r2SCAN+rVV10 with HSE06 band edges run on Zn3TeSe2 (space group Cc), Te on Zn's site, site 4a at 0.03 0.41 0.02, in the growth that favours it most finished: formation energy (charge +2, Fermi level at VBM) = 1.17 eV, formation energy (charge +1, Fermi level at VBM) = 1.49 eV, formation energy (charge 0, Fermi level at VBM) = 2.44 eV, formation energy (charge -1, Fermi level at VBM) = 3.95 eV, formation energy (charge -2, Fermi level at VBM) = 5.87 eV
r2SCAN+rVV10 with HSE06 band edges run on orthorhombic Mo2C (010)/tetragonal Cu2ZnGeSe4 (101) interface (remark: this method failed a lab check: a barrier's change between two metals on one substrate) finished: Schottky barrier Φn = 0.15 eV, Schottky barrier Φp = 0.64 eV